DFT results

A substitutional Yb impurity at the Ca site (Yb_Ca) in orthorhombic dicalcium stannide (site 4c at 0.16 0.25 0.57, in the growth that favours it most) was studied in r2SCAN with HSE06 band edges, where its formation energy ΔE_f with the Fermi level at the center of the bandgap equals -0.13 eV.
Antisite vanadium on the Lu sublattice in zircon-type lutetium vanadate in I4_1/amd (in the growth that favours it most) was studied in r2SCAN with HSE06 band edges, where its charge-state +2 formation energy (E_F at the VB maximum) equals -2.44 eV, its charge-state +1 formation energy (E_F at the VB maximum) equals -0.99 eV, its charge-state 0 formation energy (E_F at the VB maximum) equals 1.21 eV and its charge-state -1 formation energy (E_F at the VB maximum) equals 5.06 eV.
CaC2-type barium dicarbide was studied in BEEF-vdW, where its formation energy equals -0.09 eV/atom. Experimentally, it has a formation enthalpy of -17.7 kcal/mol (298 K).
Within r²SCAN, La4Bi3Te(010) surface in Cmmm (remark: on the La2BiTe side of (010), next to Bi and La) is found to have a dissociation barrier of adsorbed N2 (r2SCAN) of 0.56 eV and a dissociative chemisorption energy of N2 with fragments on neighbouring sites at the r²SCAN level of -1.55 eV.
Ag2V2O7 in Fdd2 was studied in r2SCAN shifted to the HSE06 gap, where its long-wavelength refractive index equals 2.54, its optical dielectric constant equals 6.46, its n at 589 nm equals 4.03, its long-wavelength refractive-index anisotropy equals 0.270, its 589 nm birefringence equals 0.734 and its absorption threshold for vertical transitions at α = 1 μm⁻¹ equals 1.93 eV.
Within r²SCAN, Cs3TlF4 in R3m (+2% biaxial strain in the (0001) plane, other dimensions held) is found to have a lowest optical phonon frequency at Γ (imaginary shown as negative) of 35.27 cm^-1.
MgHg2Cd2Te5 in I-4m2 was studied in r2SCAN+rVV10, where its calculated Kane energy parameter of the lowest vertical band-to-band transition equals 6.22 eV.
Within r²SCAN, monoclinic Cu2SiS3 is found to have a formation energy of -0.55 eV/atom.